When lanthanum iron nitride (La3FeN5) [I4/mcm] is calculated with DFT-r2SCAN, the volume of the unit cell is 527.8 Å³, the number of atoms in the cell is 36 and the volume per atom is 14.66 Å³.
We ran DFT-PBEsol on ordered FeSi4As1.5P2.5 [P1] and found that its volume of the unit cell (18 atoms) is 296.0 Å³ and its volume per atom is 16.45 Å³.
We ran PBE+D3(BJ) on ordered In0.5Ga0.5Se0.75Te0.25 [P3m1] and found that its volume of the unit cell is 224.4 Å³ and its number of atoms in the cell is 8.
We ran r2SCAN+rVV10 on palladium platinum phosphide (PdPt2P6) [P21/c] and found that its volume of the unit cell (Z = 4) is 560.5 Å³.
When BrCeCl2 [Pm] is calculated with DFT-PBEsol, the volume of the unit cell (8 atoms) is 211.0 Å³.
When zinc selenide (ZnSe) is calculated with DFT-PBE, the volume of the unit cell (Z = 4) is 188.4 Å³.
We ran DFT-r2SCAN on RbYO2 [P63/mmc] and found that its volume of the unit cell is 136.6 Å³, its number of formula units Z is 2 and its volume per atom is 17.07 Å³.
We ran Stillinger-Weber (force field) on Hg2Zn2Se3Te [Cm] and found that its volume of the unit cell is 428.2 Å³, its number of formula units Z is 2 and its volume per atom is 26.76 Å³.
When scandium niobium gallium carbide (Sc4Nb2Ga3C3) [C2/c] is calculated with DFT-r2SCAN, the volume of the unit cell is 767.5 Å³ and the number of atoms in the cell is 48.
When CHf2In MAX phase is calculated with TM, the volume of the unit cell (8 atoms) is 138.0 Å³ and the volume per atom is 17.25 Å³.
When cadmium vanadium iodide (CdVI4) [Cm] is calculated with r2SCAN+rVV10, the volume of the unit cell (36 atoms) is 1472 Å³ and the volume per atom is 40.88 Å³.
We ran r2SCAN+rVV10 on F2MnS6 [C2/m] (remark: not the ground state) and found that its volume of the unit cell (18 atoms) is 332.9 Å³.
When magnesium silver indium telluride (MgAgInTe3) [P1] is calculated with DFT-HSE06, the volume of the unit cell is 204.5 Å³, the number of formula units Z is 1 and the volume per atom is 34.08 Å³.
We ran DFT (LDA) on gallium phosphide (GaP) and found that its volume of the unit cell (Z = 4) is 157.7 Å³.
When BaSe2SrTe2Ti [P21] is calculated with PET-OMat-S (machine-learned potential), the volume of the unit cell (14 atoms) is 493.3 Å³.
We ran r2SCAN+rVV10 on Rb2HfOF4 [Pnma] and found that its volume of the unit cell is 552.3 Å³ and its number of atoms in the cell is 32.
When lanthanum rhodium silicide (La3Rh4Si4) [Immm] is calculated with DFT-PBEsol, the volume of the unit cell (22 atoms) is 419.5 Å³.
When silver bismuth oxide (AgBi3O6) [P2/m] is calculated with PBEsol+D3(BJ), the volume of the unit cell (Z = 1) is 144.9 Å³.
We ran DFT-r2SCAN on YNi4Ge [Cmmm] and found that its volume of the unit cell is 164.7 Å³ and its number of atoms in the cell is 12.
We ran PET-MAD-S 1.6+D3(BJ) (machine-learned potential) on ScAlN2 [Cm] and found that its volume of the unit cell is 290.9 Å³, its number of formula units Z is 6 and its volume per atom is 12.12 Å³.
We ran DFT-r2SCAN on mercury cadmium telluride (HgCd5Te6) [Cm] and found that its volume of the unit cell is 847.3 Å³, its number of formula units Z is 2 and its volume per atom is 35.30 Å³.
When SiSn [I-4m2] is calculated with DFT-PBEsol, the volume of the unit cell is 84.17 Å³ and the number of formula units Z is 2.
When cobalt germanide (Co2Ge3) [C2/c] is calculated with DFT-r2SCAN, the volume of the unit cell is 293.0 Å³ and the number of atoms in the cell is 20.
We ran SevenNet-0 (machine-learned potential) on cobalt nickel silicide (CoNi4Si10) [R-3m] and found that its volume of the unit cell (hexagonal axes, 45 atoms) is 597.4 Å³ and its volume per atom is 13.28 Å³.
We ran DFT-HSE06 on silver zinc tin oxide (Ag4Zn4Sn3O12) [R3m] and found that its volume of the unit cell (hexagonal axes, 69 atoms) is 953.6 Å³ and its volume per atom is 13.82 Å³.
We ran MACE-MPA-0 (machine-learned potential) on the Ni-Pd compound Ni7Pd9 [I4/mmm] and found that its volume of the unit cell is 433.7 Å³ and its number of formula units Z is 2.
When the Zr-Rh compound Zr3Rh5 [Cmcm] is calculated with DFT-r2SCAN, the volume of the unit cell is 526.4 Å³ and the number of atoms in the cell is 32.
When the Cu-Al compound Cu2Al3 [P-3m1] is calculated with DFT-PBEsol, the volume of the unit cell is 72.48 Å³, the number of formula units Z is 1 and the volume per atom is 14.50 Å³.
When the Rh-Ir-Pt compound RhIr2Pt [R3m] is calculated with DFT-r2SCAN, the volume of the unit cell (hexagonal axes) is 172.3 Å³ and the number of atoms in the cell is 12.
When CsKPb2I6 [P4/mmm] is calculated with DFT-PBEsol, the volume of the unit cell is 488.7 Å³ and the number of formula units Z is 1.
We ran r2SCAN+rVV10 on C12H14N10O [P-1] and found that its volume of the unit cell is 680.8 Å³ and its number of atoms in the cell is 74.
When CoO6Sb2 [P42/mnm] is calculated with BLYP, the volume of the unit cell is 218.2 Å³ and the number of formula units Z is 2.